CdSn2As2 in R3m
functional: r2SCAN+rVV10
cell volume V (hexagonal axes, 15 atoms): 397.0 Å³